First-principles data

Q: What does r2SCAN shifted to the HSE06 gap give for MgCd2PuO6 [R3]?
A: The calculated blueshift of the absorption onset from the bandgap is 0.03 eV, the lowest photon energy with direct absorption coefficient α_dir ≥ 10 μm⁻¹ is 3.80 eV, the direct absorption coefficient at 589 nm is 0.00 per μm and the ideal solar cell efficiency η (thickness L = 0.5 μm, direct absorption) is 6.5 %.

Task: estimate the r2SCAN+U+rVV10 shifted to the HSE06 gap result for WBr2Cl2 [C2/m, monoclinic].
Answer: calculated blueshift of the absorption onset from the bandgap 1.11 eV, lowest photon energy with direct absorption coefficient α_dir ≥ 10 μm⁻¹ 2.43 eV, direct absorption coefficient at 589 nm 0.14 per μm and ideal solar cell efficiency η (thickness L = 0.5 μm, direct absorption) 9.1 %

Task: estimate the r2SCAN shifted to the HSE06 gap result for LiMoS2 [P-1, triclinic].
Answer: calculated blueshift of the absorption onset from the bandgap 0.05 eV and lowest photon energy with direct absorption coefficient α_dir ≥ 10 μm⁻¹ 1.95 eV

Task: estimate the r2SCAN+rVV10 shifted to the HSE06 gap result for TlLaBr [P-3m1, trigonal].
Answer: calculated blueshift of the absorption onset from the bandgap 0.78 eV, lowest photon energy with direct absorption coefficient α_dir ≥ 10 μm⁻¹ 1.64 eV, direct absorption coefficient at 589 nm 56 per μm and ideal solar cell efficiency η (thickness L = 0.5 μm, direct absorption) 9.6 %

Task: estimate the r2SCAN shifted to the HSE06 gap result for CsNb4Cl11 [Pmma, orthorhombic].
Answer: calculated blueshift of the absorption onset from the bandgap 0.15 eV, lowest photon energy with direct absorption coefficient α_dir ≥ 10 μm⁻¹ 1.58 eV and ideal solar cell efficiency η (thickness L = 0.5 μm, direct absorption) 26.7 %

Q: What does r2SCAN+rVV10 shifted to the HSE06 gap give for SrGdCuTeS2 [Cmcm]?
A: The calculated blueshift of the absorption onset from the bandgap is 0.94 eV, the lowest photon energy with direct absorption coefficient α_dir ≥ 10 μm⁻¹ is 3.09 eV, the direct absorption coefficient at 589 nm is 0.51 per μm and the ideal solar cell efficiency η (thickness L = 0.5 μm, direct absorption) is 12.8 %.

Q: What does r2SCAN shifted to the HSE06 gap give for LuScN2 [R-3m, rhombohedral]?
A: The calculated blueshift of the absorption onset from the bandgap is 0.90 eV, the lowest photon energy with direct absorption coefficient α_dir ≥ 10 μm⁻¹ is 1.84 eV, the direct absorption coefficient at 589 nm is 18 per μm and the ideal solar cell efficiency η (thickness L = 0.5 μm, direct absorption) is 10.3 %.

Task: estimate the r2SCAN shifted to the HSE06 gap result for RbNa2HgF8 [P-1, triclinic].
Answer: calculated blueshift of the absorption onset from the bandgap 0.00 eV, lowest photon energy with direct absorption coefficient α_dir ≥ 10 μm⁻¹ 2.69 eV, direct absorption coefficient at 589 nm 0.00 per μm and ideal solar cell efficiency η (thickness L = 0.5 μm, direct absorption) 3.5 %

Task: estimate the r2SCAN+rVV10 shifted to the HSE06 gap result for C14H24N6Rb2 [P-1].
Answer: calculated blueshift of the absorption onset from the bandgap 0.01 eV and ideal solar cell efficiency η (thickness L = 0.5 μm, direct absorption) 23.5 %

Q: What does r2SCAN shifted to the HSE06 gap give for BaAgScS3 [Pnma, orthorhombic]?
A: The calculated blueshift of the absorption onset from the bandgap is 0.70 eV, the lowest photon energy with direct absorption coefficient α_dir ≥ 10 μm⁻¹ is 3.20 eV, the direct absorption coefficient at 589 nm is 0.34 per μm and the ideal solar cell efficiency η (thickness L = 0.5 μm, direct absorption) is 11.6 %.

Q: What does r2SCAN+rVV10 shifted to the HSE06 gap give for 2H-VS2?
A: The calculated blueshift of the absorption onset from the bandgap is 0.24 eV, the lowest photon energy with direct absorption coefficient α_dir ≥ 10 μm⁻¹ is 1.27 eV, the direct absorption coefficient at 589 nm is 22 per μm and the ideal solar cell efficiency η (thickness L = 0.5 μm, direct absorption) is 17.3 %.

Task: estimate the r2SCAN shifted to the HSE06 gap result for KAuZrS3 [P21/m, monoclinic].
Answer: calculated blueshift of the absorption onset from the bandgap 0.04 eV, lowest photon energy with direct absorption coefficient α_dir ≥ 10 μm⁻¹ 0.69 eV, direct absorption coefficient at 589 nm 15 per μm and ideal solar cell efficiency η (thickness L = 0.5 μm, direct absorption) 14.6 %

Task: estimate the r2SCAN shifted to the HSE06 gap result for Li2CeMgSe4 [P2/m, monoclinic].
Answer: calculated blueshift of the absorption onset from the bandgap 0.17 eV, lowest photon energy with direct absorption coefficient α_dir ≥ 10 μm⁻¹ 2.21 eV, direct absorption coefficient at 589 nm 8.6 per μm and ideal solar cell efficiency η (thickness L = 0.5 μm, direct absorption) 24.3 %

Q: What does r2SCAN+rVV10 shifted to the HSE06 gap give for BiPCl [C2/m, monoclinic]?
A: The calculated blueshift of the absorption onset from the bandgap is 0.44 eV, the lowest photon energy with direct absorption coefficient α_dir ≥ 10 μm⁻¹ is 2.50 eV, the direct absorption coefficient at 589 nm is 1.9 per μm and the ideal solar cell efficiency η (thickness L = 0.5 μm, direct absorption) is 20.1 %.

Task: estimate the r2SCAN shifted to the HSE06 gap + spin-orbit coupling result for Ga2Te2IBr [Cm, monoclinic].
Answer: calculated blueshift of the absorption onset from the bandgap 0.68 eV, lowest photon energy with direct absorption coefficient α_dir ≥ 10 μm⁻¹ 3.09 eV, direct absorption coefficient at 589 nm 0.99 per μm and ideal solar cell efficiency η (thickness L = 0.5 μm, direct absorption) 14.5 %

Task: estimate the r2SCAN+rVV10 shifted to the HSE06 gap result for BiGaTe3 [P21/m, monoclinic].
Answer: calculated blueshift of the absorption onset from the bandgap 0.69 eV, lowest photon energy with direct absorption coefficient α_dir ≥ 10 μm⁻¹ 1.74 eV, direct absorption coefficient at 589 nm 25 per μm and ideal solar cell efficiency η (thickness L = 0.5 μm, direct absorption) 8.6 %

Task: estimate the r2SCAN shifted to the HSE06 gap result for Rb2U3RuO12 [R-3m, rhombohedral].
Answer: calculated blueshift of the absorption onset from the bandgap 0.20 eV, lowest photon energy with direct absorption coefficient α_dir ≥ 10 μm⁻¹ 2.98 eV, direct absorption coefficient at 589 nm 0.97 per μm and ideal solar cell efficiency η (thickness L = 0.5 μm, direct absorption) 16.9 %

Task: estimate the r2SCAN+rVV10 shifted to the HSE06 gap result for K3SnGe2Br9 [P-3m1, trigonal].
Answer: calculated blueshift of the absorption onset from the bandgap 0.05 eV, lowest photon energy with direct absorption coefficient α_dir ≥ 10 μm⁻¹ 1.84 eV, direct absorption coefficient at 589 nm 15 per μm and ideal solar cell efficiency η (thickness L = 0.5 μm, direct absorption) 23.3 %

Q: What does r2SCAN shifted to the HSE06 gap give for LiCu2AsSe4 [I-42m, tetragonal]?
A: The calculated blueshift of the absorption onset from the bandgap is 0.02 eV, the lowest photon energy with direct absorption coefficient α_dir ≥ 10 μm⁻¹ is 1.38 eV, the direct absorption coefficient at 589 nm is 34 per μm and the ideal solar cell efficiency η (thickness L = 0.5 μm, direct absorption) is 29.7 %.

Q: What does r2SCAN+U shifted to the HSE06 gap give for Li3NiIn2O6 [C2/m, monoclinic]?
A: The calculated blueshift of the absorption onset from the bandgap is 0.24 eV, the lowest photon energy with direct absorption coefficient α_dir ≥ 10 μm⁻¹ is 3.18 eV, the direct absorption coefficient at 589 nm is 0.00 per μm and the ideal solar cell efficiency η (thickness L = 0.5 μm, direct absorption) is 9.9 %.

Task: estimate the r2SCAN shifted to the HSE06 gap result for KBaOsO4 [I4mm, tetragonal].
Answer: calculated blueshift of the absorption onset from the bandgap 0.42 eV, lowest photon energy with direct absorption coefficient α_dir ≥ 10 μm⁻¹ 2.72 eV, direct absorption coefficient at 589 nm 0.00 per μm and ideal solar cell efficiency η (thickness L = 0.5 μm, direct absorption) 10.0 %

Q: What does r2SCAN+rVV10 shifted to the HSE06 gap give for In4SnSe8 [R3m, rhombohedral]?
A: The calculated blueshift of the absorption onset from the bandgap is 0.37 eV, the lowest photon energy with direct absorption coefficient α_dir ≥ 10 μm⁻¹ is 2.57 eV, the direct absorption coefficient at 589 nm is 5.9 per μm and the ideal solar cell efficiency η (thickness L = 0.5 μm, direct absorption) is 10.0 %.

Q: What does r2SCAN shifted to the HSE06 gap give for Rb4IO5 [I4]?
A: The calculated blueshift of the absorption onset from the bandgap is 0.13 eV, the lowest photon energy with direct absorption coefficient α_dir ≥ 10 μm⁻¹ is 3.33 eV, the direct absorption coefficient at 589 nm is 0.00 per μm and the ideal solar cell efficiency η (thickness L = 0.5 μm, direct absorption) is 7.2 %.

Q: What does r2SCAN+rVV10 shifted to the HSE06 gap give for MgInSb [Pnma]?
A: The calculated blueshift of the absorption onset from the bandgap is 0.37 eV, the lowest photon energy with direct absorption coefficient α_dir ≥ 10 μm⁻¹ is 0.96 eV, the direct absorption coefficient at 589 nm is 75 per μm and the ideal solar cell efficiency η (thickness L = 0.5 μm, direct absorption) is 5.4 %.